First-principles data

Within r²SCAN+rVV10 with HSE06 band edges, the Ni<sub>Zn</sub> defect in tetragonal ordered Cd<sub>0.5</sub>Zn<sub>0.5</sub>Se (P-4m2) is found to have a transition level above valence band (+1/0) of 0.18 eV, a transition level below conduction band (+1/0) of 1.66 eV, a transition level above valence band (0/-1) of 1.76 eV and a transition level below conduction band (0/-1) of 0.08 eV. a (10-12)-oriented hexagonal BeTiSi surface (P6<sub>3</sub>/mmc) was studied in r2SCAN, where its work function equals 4.45 eV. orthorhombic PdNi<sub>2</sub>S<sub>4</sub> (Cmmm) (under 12 GPa) was studied in PBEsol, where its lowest optical phonon at the zone centre (negative if imaginary) equals 65.30 cm⁻¹. tetragonal Ga<sub>3</sub>AuNa (I4mm) was studied in r2SCAN, where its mean Bader basin volume (Na) equals 9.5 Å³, its mean Bader basin volume (Au) equals 29.6 Å³ and its mean Bader basin volume (Ga) equals 19.9 Å³. Within r2SCAN, a (210)-oriented cubic TcSi surface (Pm-3m) is found to have a work function of 4.64 eV. Within r²SCAN + SOC, holes in SrTiN2 (P4/nmm) (remark: The undoped crystal's own electrons and holes change the coefficient by 10 μV/K or more up to 10¹⁸ per cm³ at 900 K, and the second set's often at heavier doping and lower temperature too. Those values hang on the gap, and on giving electrons and holes the same relaxation time. r2SCAN usually makes a gap too narrow. HSE06 gives these bands a gap of 1.94 eV) is found to have a Seebeck coefficient at 300 K (doping 1e+18 per cm³) of 590 μV/K, a Seebeck coefficient at 300 K (doping 1e+19 per cm³) of 395 μV/K, a Seebeck coefficient at 300 K (doping 1e+20 per cm³) of 223 μV/K and a Seebeck coefficient at 300 K (doping 1e+21 per cm³) of 88 μV/K. amorphous Zn0.54Ga0.29Al0.17Ox was studied in r²SCAN+rVV10 (remark: a learned potential made the glass; this method failed its lab check; its conductivities tend to be low), where its Allen-Feldman thermal conductivity at 300 K equals 0.757 W/(m K) and its thermal diffusivity at 300 K equals 0.293 mm²/s. Within r2SCAN, orthorhombic zinc diselenite (ZnSe<sub>2</sub>O<sub>5</sub>) (Pbcn) is found to have an elastic constant (C44) of 29.0 GPa, an elastic constant (C55) of 42.4 GPa and an elastic constant (C66) of 31.7 GPa. C4H6CoO6 (P21/c) was studied in r²SCAN+U+rVV10, where its gap slope with pressure equals -18.4 meV/GPa, its calculated gap slope with log volume equals 0.19 eV, its calculated least direct gap slope with log volume equals 0.16 eV, its log moment slope with log volume equals 0.02 and its hydrostatic bulk modulus equals 10.5 GPa. Within HSE06+D3(BJ), In4Ga4Se7Te (Pm) is found to have a calculated widest gap near the Fermi level of 1.249 eV and a calculated gap between filled and empty levels of 1.249 eV. Within r²SCAN with HSE06 band edges, the TiC/AlGaN<sub>2</sub>(0001) interface (remark: this method failed its lab check) is found to have an electron barrier of 1.86 eV and a hole barrier of 2.32 eV. tetragonal Zr<sub>4</sub>N<sub>5</sub> (I4/m) was studied in r2SCAN, where its absorption of a small sphere in water (400 to 700 nm) equals 8.5 μm²/μm³ and its absorption of a small sphere in water (700 to 1350 nm) equals 16 μm²/μm³. Within r2SCAN, Ga2Te5 (I4/m) is found to have a mean electronic relative permittivity of 12.07 and a long-wavelength refractive index (mean over directions) of 3.474. Within r2SCAN, rhombohedral Ti<sub>3</sub>Sc<sub>5</sub>N<sub>8</sub> (R-3m) is found to have a mean phonon frequency (Sc) of 298 cm-1, a mean phonon frequency (Ti) of 251 cm-1 and a mean phonon frequency (N) of 505 cm-1. orthorhombic CaSr<sub>2</sub>Te<sub>3</sub> (Immm) was studied in r²SCAN+rVV10, where its mean Bader charge (Sr) equals 1.48 e, its mean Bader charge (Ca) equals 1.50 e and its mean Bader charge (Te) equals -1.48 e. Within r2SCAN, tetragonal CuPd<sub>2</sub>Fe (P4/mmm) (uniaxially strained by -0.75% along [001]) is found to have a net moment of 0.94 μB/atom. Within r2SCAN, monoclinic Ga<sub>3</sub>PdY<sub>3</sub> (C2/m) is found to have an electrons per atom (filled shells, Ga 4p) of 2.4 and a band centre from the Fermi level (filled shells, Ga 4p) of -1.93 eV. The As<sub>i</sub> defect in silicon (Si) (at the chemical potential limit most favorable to the defect) was studied in r²SCAN with HSE06 band edges, where its formation energy with Fermi level in mid gap equals 4.06 eV. orthorhombic AlRh<sub>5</sub>Nb<sub>2</sub> (Pbam) was studied in r2SCAN (remark: metallic, and in good metals electrons carry most of the heat), where its bulk over shear modulus equals 2.23, its longitudinal sound speed equals 6.17 km/s, its transverse sound speed equals 3.27 km/s, its mean sound speed equals 3.66 km/s, its Debye temperature equals 446 K and its minimum lattice thermal conductivity equals 1.2 W/(m K). Within r2SCAN, tetragonal PdZrSc<sub>2</sub> (P4/mmm) is found to have a net moment of 0.00 μB/atom. Free carriers (electrons) in hexagonal PdLaP (P6<sub>3</sub>/mmc) was studied in HSE06 + SOC, where its Seebeck coefficient at 900 K (doping 1e+18 per cm³) equals -6 μV/K, its Seebeck coefficient at 900 K (doping 1e+20 per cm³) equals -10 μV/K and its Seebeck coefficient at 900 K (doping 1e+21 per cm³) equals -37 μV/K. Within r²SCAN+rVV10, melt-quenched amorphous lanthanum niobium hafnium oxide (La<sub>0.38</sub>Nb<sub>0.34</sub>Hf<sub>0.28</sub>O<sub>1.98</sub>) (remark: a learned potential made the glass; this method failed its lab check; its conductivities tend to be low) is found to have a Allen-Feldman thermal conductivity (100 K) of 0.386 W/(m K), a Allen-Feldman thermal conductivity (150 K) of 0.518 W/(m K), a Allen-Feldman thermal conductivity (200 K) of 0.616 W/(m K), a Allen-Feldman thermal conductivity (250 K) of 0.685 W/(m K), a Allen-Feldman thermal conductivity (400 K) of 0.797 W/(m K) and a Allen-Feldman thermal conductivity (500 K) of 0.832 W/(m K). Within r2SCAN, tetragonal GaIn<sub>2</sub>PSb<sub>2</sub> (P-4m2) (same cell size and shape as In<sub>2</sub>GaAsSb<sub>2</sub>) is found to have a lowest optical phonon at the zone centre (negative if imaginary) of 36.32 cm⁻¹. Within r2SCAN, rhombohedral Nd<sub>4</sub>Ge<sub>3</sub>S<sub>12</sub> (R3c) is found to have an energy of formation of -1.47 eV/atom. Within r²SCAN+rVV10 shifted to the HSE06 gap, TlCaSeBr (R3m) is found to have an onset of direct absorption at 1 per μm of 3.49 eV, a calculated onset above band gap of 0.53 eV, an onset of direct absorption at 10 per μm of 3.82 eV, a direct absorption at 589 nm of 0.00 per μm and an efficiency of an ideal solar cell 0.5 μm thick by direct absorption of 1.4 %. Within PBEsol, tetragonal NiCoIr<sub>10</sub> (I4/mmm) is found to have a lowest optical phonon at the zone centre (negative if imaginary) of 81.36 cm⁻¹. Within r2SCAN, orthorhombic calcium thiogallate (CaGa<sub>2</sub>S<sub>4</sub>) (Cccm) is found to have an electron density of states mass of 0.60 m_e, an effective density of conduction states at 300 K of 1.2e+19 per cm³, a distance to the next conduction band of 0.69 eV, a hole mass of 0.85 m_e, a hole density of states mass of 1.9 m_e and an effective density of valence states at 300 K of 6.5e+19 per cm³. rhombohedral Pt<sub>8</sub>MgCa<sub>3</sub> (R3m) was studied in r2SCAN, where its mean interband ε2 from 800 to 2500 nm equals 40. Tl2Cu2US4 (C2/m) was studied in r2SCAN, where its hole mass (along b) equals 0.56 m_e and its hole mass (along c) equals 9.8 m_e. orthorhombic BeHgS<sub>2</sub> (Pna2<sub>1</sub>) (evaluated at temperature T = 300 K) was studied in r2SCAN, where its lattice thermal conductivity within one 100 nm grain (a) equals 1.2 W/(m K), its lattice thermal conductivity within one 100 nm grain (b) equals 1.3 W/(m K) and its lattice thermal conductivity within one 100 nm grain (c) equals 1.3 W/(m K). Mn3TiO8 (P63mc) (at 600 K) was studied in r²SCAN+U, where its median free path (heat carriers) equals 45 nm, its median speed (heat carriers) equals 4.0 km/s and its median lifetime (heat carriers) equals 9.6 ps. Free carriers (electrons) in monoclinic ordered Ba<sub>0.5</sub>Sr<sub>0.5</sub>CO<sub>3</sub> (C2/c) was studied in HSE06 + SOC, where its Seebeck coefficient at 600 K (doping 1e+18 per cm³) equals -628 μV/K, its Seebeck coefficient at 600 K (doping 1e+19 per cm³) equals -431 μV/K, its Seebeck coefficient at 600 K (doping 1e+20 per cm³) equals -240 μV/K and its Seebeck coefficient at 600 K (doping 1e+21 per cm³) equals -79 μV/K.